[PBEsol+DMFT] Cr₅Re (P2/m): electronic heat capacity coefficient γ = 17.112 mJ/(mol K²)
[PBEsol+DMFT] Al₃CoRh₂ (P4/mmm): electronic heat capacity coefficient γ = 6.528 mJ/(mol K²)
[PBEsol+DMFT] Al₂RuCo₃ (P4mm): electronic heat capacity coefficient γ = 66.66 mJ/(mol K²)
[PBEsol+DMFT] NiIrFeNb (P2/m): electronic heat capacity coefficient γ = 24.752 mJ/(mol K²)